C32H40Cl4N2Pd [P-1]
functional: HSE06
calculated band gap Eg: 3.55 eV

Rb₂Cd₂Po₂S [C2/m, monoclinic]
functional: HSE06
calculated band gap Eg: 1.68 eV

SrIr₅Ge₃ [P2₁/m, monoclinic]
functional: r2SCAN
calculated band gap Eg: 0.00 eV

Ag₃TaSe₄ [P4̄3m, cubic]
functional: PBEsol
calculated band gap Eg: 1.45 eV

cubic SrZrO3 [Pm-3m]
functional: HSE06
calculated band gap Eg: 4.87 eV

HgAsO₃ [P3̄1m, trigonal]
functional: HSE06
calculated band gap Eg: 2.54 eV

Rb₂Ag₂ZrSeS₃ [P1, triclinic]
functional: HSE06
calculated band gap Eg: 2.85 eV

LiNb₃Cl₈ [Cmce, orthorhombic]
functional: r2SCAN
calculated band gap Eg: 1.01 eV

Pt₂ZrSi [Cmcm, orthorhombic]
functional: HSE06
calculated band gap Eg: 0.00 eV

ZrWRe₂N₆ [C2, monoclinic]
functional: HSE06
calculated band gap Eg: 0.46 eV

GeVF₄ [Pmn2₁, orthorhombic]
functional: r2SCAN+U
calculated band gap Eg: 2.12 eV

Ta₄Nb₄MnFe [Cmmm, orthorhombic], uniaxially strained by +2.4% along [010]
functional: PBEsol
calculated band gap Eg: 0.00 eV

Na₂ThP₂ [P3̄m1, trigonal], [0001] axis strained by +4.5%, remaining dimensions unchanged
functional: RS-DDH
calculated band gap Eg: 2.02 eV

Nb₂PtAl₃ [Cmmm, orthorhombic], +2% isotropic strain within the (001) plane
functional: HSE06
calculated band gap Eg: 0.00 eV

HgBr [I4/mmm], on the lattice of HgCl
functional: evGW@r2SCAN
calculated band gap Eg: 3.47 eV

Ag3CuY4Te8 [P-4]
functional: PBEsol
calculated band gap Eg: 1.40 eV

CaSe₃ [Aea2, orthorhombic]
functional: HSE06
calculated band gap Eg: 0.97 eV

K₃SmDy₂S₆ [C2/m, monoclinic]
functional: HSE06
remark: 4f levels left out
calculated band gap Eg: 3.19 eV

Ba₄Bi₂O [I4mm, tetragonal], (100) facet, 5.2 Å thick layer
functional: HISS
remark: doubtful: the cells may differ in a second way, such as a distortion that only some of them made, so their differences needn't come from the stated change
calculated band gap Eg: 1.00 eV

RuSbAs [Pmn21]
functional: HSE06
calculated band gap Eg: 0.77 eV

ordered CsK₀.₅Rb₀.₅Te₂Se [Cm, monoclinic]
functional: PBEsol
calculated band gap Eg: 0.28 eV

wurtzite ZnO [P6₃mc, hexagonal]
functional: HSE06
calculated band gap Eg: 2.53 eV
experimental value: band gap = 3.37 eV (300 K)

RbCdInCl6 [P312]
functional: r2SCAN+rVV10
calculated band gap Eg: 4.25 eV

BaCoTeO₆ [P312, trigonal]
functional: HSE06
calculated band gap Eg: 3.07 eV